Simulation summary

Within r2SCAN+rVV10, Sr4SnTe5 (#166) is found to have an energy of formation of -1.67 eV per atom.
Within hybrid DFT (HSE06), BaMgZn5P2 (#123) (remark: doubtful) is found to have a density of states within about 0.2 eV of the Fermi level of 0.262 states/eV per atom.